* In6 Mo1 O12 (space group #148), tin substitutional on indium (SnIn), defect formation energy minimized over growth conditions: r²SCAN with HSE06 band edges (remark: further charges may be stable) formation energy with the Fermi level at midgap -1.06 eV
* Ag2 Cu1 In2 (space group #15): r²SCAN volume 18.7 Å3/atom